Formula; Space group; System; Theory; Remark; Result
Rb₃TlCu₂Ti₃Se₈; No. 166; -; r²SCAN; -; V/N 24.4 Å3/atom
RhPd₂Sn; No. 123; -; MACE-MPA-0 (machine-learned potential); -; lowest q = 0 optical phonon frequency ν_opt (minus sign if imaginary) 97.02 cm⁻¹
InGaS₃; No. 36; S interstitial; r2SCAN+rVV10 with HSE06 band edges; -; "number of unpaired electrons (q = +2) 0.00; number of unpaired electrons (q = +1) 1; number of unpaired electrons (q = 0) 0.00; number of unpaired electrons (q = -2) 0.00"
Nb₂CuCS₂; No. 156; at 7.5 GPa; SevenNet-0 (machine-learned potential); without LO-TO splitting; ω_max(Γ) 454 cm⁻¹
HP3-silicon disulfide; -; N at the S position, in the growth that favours it most; r2SCAN with HSE06 band edges; -; defect formation energy at mid-gap 1.53 eV
rubidium hexafluoroarsenate; No. 148; -; r²SCAN; -; "electron effective mass in the ab plane 0.89 m₀; conduction-band effective mass along c 0.97 m₀"
Ti–Al–B metallic glass (69 at.% Ti, 25 at.% Al and 6 at.% B); -; -; r²SCAN; a learned potential made the glass; "dens. 4.134 g/cc; formation energy per atom -0.152 eV/atom"
Fm-3m NiSi2(110) on I-42m Cu2HgGeS4(001); -; -; r2SCAN+rVV10; this method failed a lab check: work of separation; separation work 0.798 J m⁻²
BaAu₂Se₂; No. 141; -; r2SCAN+rVV10; -; "average Ba Bader charge 1.48 e; average Au Bader charge -0.06 e; average Se Bader charge -0.68 e"
a-Hf₀.₆₁La₀.₃₁Zr₀.₀₈Ox; -; -; r2SCAN+rVV10; a learned potential made the glass; "Born effective charge averaged over Hf atoms 4.91 e; Born effective charge averaged over La atoms 4.24 e; Born effective charge averaged over O atoms -2.54 e; Born effective charge averaged over Zr atoms 4.95 e"
Sr2PdO3; Immm; (110) surface, ending in O over Sr2PdO2; r²SCAN; -; E_vac − EF 4.93 eV
marcasite-type cobalt diarsenide; -; -; r²SCAN; -; "EFG tensor eigenvalue Vzz for Co -2.77 ×10²¹ V/m²; EFG asymmetry parameter η at the Co site 0.81; Co quadrupolar coupling constant CQ (absolute value) 28.2 MHz; highest pure quadrupole resonance frequency of cobalt 5.61 MHz; EFG tensor eigenvalue Vzz for As -15.0 ×10²¹ V/m²; EFG asymmetry parameter η at the As site 0.26"
Ag4Au8In; Pmm2; -; r²SCAN; -; "PDOS(EF) of silver 4d orbitals per eV per atom of Ag 0.044; PDOS(EF) of gold 5d orbitals per eV per atom of Au 0.075; PDOS(EF) of indium 5s orbitals per eV per atom of In 0.077; PDOS(EF) of indium 5p orbitals per eV per atom of In 0.51"
Sc₂SbTe; No. 166; -; r2SCAN+rVV10; -; "ε2^inter(0.5 eV) 7.7; ε2^inter(0.75 eV) 3.3; ε2^inter(1 eV) 4.4; ε2^inter(1.25 eV) 6.5; ε2^inter(1.5 eV) 7.4; ε2^inter(2 eV) 8.3"
Ba4YPt3O12; C2/m; -; r²SCAN; -; DOS at EF with SOC 0.38 per eV per atom
TiW; No. 59; (010) slab, TiW termination above TiW; r²SCAN; -; E_vac − EF 3.62 eV
FrSc(SeO₄)₂; No. 147; O monovacancy, site 2d at 1/3 2/3 0.13, in equilibrium with the phases into which the crystal would decompose; r2SCAN with HSE06 band edges; further charges may be stable; defect formation energy at mid-gap 0.21 eV
KTl₂ReBr₈; No. 10; -; r2SCAN+rVV10; -; calculated band gap including spin-orbit coupling 0.00 eV
MgMnSnO₄; No. 74; -; r2SCAN+U; -; "linear pressure coefficient of Eg 3.5 meV/GPa; calculated band gap volume deformation potential -0.50 eV; calculated V(∂Eg^dir/∂V) -0.50 eV; d(log moment)/d(log volume) 0.07; B 142 GPa"
LiMn3(HSeO3)6(SeO3)2; R-3; -; r2SCAN+U; -; "ratio of bulk to shear moduli (K/G) 1.58; vl 4.31 km s⁻¹; transverse acoustic velocity 2.53 km s⁻¹; vm 2.80 km s⁻¹; ΘD 357 K; κ_min 0.96 W m-1 K-1"
Y₄Pd₃Ge; No. 25; (011) slab, Y termination above Y, Pd and Ge; r²SCAN; -; E_vac − EF 3.07 eV
V3W2Si3; Ibam; -; r²SCAN; -; "ε2^inter(3 eV) 19; ε2^inter(5 eV) 9.8"
C₆H₁₃O₃PSe; No. 9; -; r2SCAN+rVV10; -; "per-atom electron population of the occupied C(2p) states 3.0; DOS-weighted average of E − E_VBM over occupied C 2p states -4.50 eV; per-atom electron population of the occupied H(1s) states 0.7; DOS-weighted average of E − E_VBM over occupied H 1s states -4.83 eV; per-atom electron population of the occupied P(3p) states 1.4; DOS-weighted average of E − E_VBM over occupied P 3p states -5.67 eV"
ordered Hf₀.₅Zr₀.₅O₂; No. 7; Ga-Ta pair (Ga_Hf–Ta_Hf), an ordered alloy; PBE0; -; "(+/0) CTL above the VBM 1.10 eV; (0/−) CTL above the VBM 5.32 eV; (−/2−) CTL above the VBM 5.51 eV"